Simulation summary

With r²SCAN+rVV10, we obtain for CdBe4Te5 (space group I-4, No. 82) a density of 5.34 g/cm³, an energy above the convex hull of competing phases of 23 meV/atom and an E_coh of 3.39 eV per atom.
Calculations on Ge on Si's site next to Hf on Si's site in beta-Si3N4 (space group P63/m) with HSE06 yield a (0/-2) CTL above the VBM of 4.38 eV and a (0/-2) CTL below the CBM of 1.39 eV.
With r²SCAN+U, we obtain for BaY2CuO5 (space group Pnma) an average net Bader charge per Ba atom of 1.54 e, an average net Bader charge per Y atom of 2.19 e, an average net Bader charge per Cu atom of 1.07 e and an average net Bader charge per O atom of -1.40 e.
With r²SCAN+rVV10 with HSE06 band edges, we obtain for P4/nmm PbBrF(001) on Pa-3 PtP2(100) a valence band offset (PbBrF relative to PtP2) of -1.47 eV.